DFT results

In4Sn3 (R-3m) was studied in DFT-PBEsol, where its unit cell volume (hexagonal axes) equals 579.7 Å³ and its number of formula units Z equals 3.
hexagonal CaAgP (P-62m) was studied in DFT-PBE, where its unit cell volume (9 atoms) equals 181.7 Å³.
La2ScFeO6 (P4/mmm) was studied in PET-OMat-S (machine-learned potential), where its unit cell volume equals 129.0 Å³ and its number of formula units Z equals 1.
TaAu (P4/nmm) was studied in optB88-vdW, where its unit cell volume (4 atoms) equals 71.72 Å³.